Computed values

| formula | space group | case | functional | lower limit of the electrochemical stability window vs. Na [V] | theoretical Na capacity of the first reduction plateau [mAh/g] | oxidation potential vs. Na metal [V] | gravimetric capacity from sodium released in the initial oxidation step [mAh/g] |
|---|---|---|---|---|---|---|---|
| sodium lutetium tetrafluoride | No. 1 | metal: Na | r2SCAN meta-GGA | 0.00 | 0 | 6.15 | 98 |
| CsRbNa4O3 | No. 107 | metal: Na | r2SCAN meta-GGA | 0.52 | 34 | 1.39 | 75 |